* ScGaN2 [Pmn21]: DFT (r2SCAN) density 5.12 g/cm³, cohesive energy 5.43 eV/atom
* orthorhombic Y2MgNi2 [Cmmm]: DFT (r2SCAN) density 5.09 g/cm³, energy above competing phases -11 meV/atom, cohesive energy 4.19 eV/atom, states at Fermi level 0.69 per eV per atom
* Ag8MnIn7Te12Se3I [P1]: r2SCAN+rVV10 density 5.84 g/cm³, energy above competing phases 24 meV/atom, cohesive energy 3.08 eV/atom
* Bi4Fe2O9 [R3]: r2SCAN+rVV10 density 8.02 g/cm³, energy above competing phases 87 meV/atom, cohesive energy 4.43 eV/atom
* rhombohedral CaIn2As2O7 [R32]: DFT (r2SCAN) density 4.20 g/cm³
* tetragonal Y5AuSe4 [I4/m]: r2SCAN+rVV10 density 6.57 g/cm³, energy above competing phases 4 meV/atom, cohesive energy 5.49 eV/atom, states at Fermi level 0.27 per eV per atom
* CaGa8 [I4/mmm]: DFT (r2SCAN) density 5.77 g/cm³
* Li2PdGa [F-43m]: DFT (r2SCAN) density 5.71 g/cm³, energy above competing phases -22 meV/atom, cohesive energy 3.06 eV/atom, states at Fermi level 0.34 per eV per atom
* orthorhombic MgRuO4 [Pnc2]: DFT (r2SCAN) density 4.97 g/cm³
* hexagonal Cu2CoSe3 [P63/mmc]: HSE06+D3 density 6.79 g/cm³
* orthorhombic Mn3B4 [Immm]: DFT (r2SCAN) (remark: doubtful: two programs disagree under PBEsol) density 6.071 g/cm³ [experimental value: density = 5.98 g/cm³ (orthorhombic, theoretical density)]
* tetragonal MgNi4S5 [I4/mmm]: r2SCAN+rVV10 density 3.70 g/cm³, energy above competing phases 266 meV/atom, cohesive energy 4.16 eV/atom, states at Fermi level 0.90 per eV per atom
* LaIrGa5 [P4/mmm]: DFT (r2SCAN) density 8.272 g/cm³, mean distance to the nearest neighbour 2.723 Å, lattice constant a 4.409 Å, lattice constant c 7.020 Å, mean distance from the Ir site to its 8 nearest neighbours 2.569 Å
* orthorhombic TiVB3 [Cmcm]: DFT (r2SCAN) density 5.02 g/cm³, energy above competing phases 21 meV/atom, cohesive energy 6.60 eV/atom, states at Fermi level 0.15 per eV per atom
* rhombohedral LiRuC2O6 [R-3]: DFT (r2SCAN) density 4.109 g/cm³, mean distance to the nearest neighbour 1.447 Å, lattice constant a 4.635 Å, lattice constant c 14.86 Å, mean distance from the Ru site to its 6 nearest neighbours 2.059 Å
* tetragonal Sr4BiNTe [I4mm]: r2SCAN+rVV10 density 5.29 g/cm³, energy above competing phases 30 meV/atom, cohesive energy 3.85 eV/atom
* a-(SiO2)0.824(La2O3)0.176: r2SCAN+rVV10 (remark: a learned potential made the glass) density 3.737 g/cm³, Young's modulus 71.482 GPa, mean coordination of the cations 4.903, mean bond length 2.009 Å, formation energy -3.227 eV/atom
* rhombohedral Hg3BeSTe3 [R3m]: DFT (PBEsol) density 7.333 g/cm³, mean distance to the nearest neighbour 2.572 Å, lattice constant a 4.329 Å, lattice constant c 42.93 Å, mean distance from the Be site to its 4 nearest neighbours 2.541 Å
* tetragonal BaPdPtSn2 [I-4m2]: DFT (r2SCAN) density 8.84 g/cm³
* orthorhombic Ti4Zn3Al [Pmmm]: DFT (r2SCAN) density 5.53 g/cm³, energy above competing phases -1 meV/atom, cohesive energy 3.65 eV/atom, states at Fermi level 0.46 per eV per atom
* Fe5B2 [Cmmm]: DFT (r2SCAN) density 7.36 g/cm³, energy above competing phases 22 meV/atom, cohesive energy 5.28 eV/atom, states at Fermi level 0.35 per eV per atom
* a-(ZrO2)0.734(Al2O3)0.266: r2SCAN+rVV10 (remark: a learned potential made the glass) density 4.63 g/cm³
* NaNbO3 [R3c]: DFT (r2SCAN) density 4.55 g/cm³, energy above competing phases -51 meV/atom, cohesive energy 5.95 eV/atom [experimental value: NaNbO3 (natroniobite): density = 4.4 g/cm³ (natural mineral, specific gravity)]
* Pt15Sc16RuO56 [R-3m]: DFT (r2SCAN) density 8.04 g/cm³, energy above competing phases 4 meV/atom, cohesive energy 5.74 eV/atom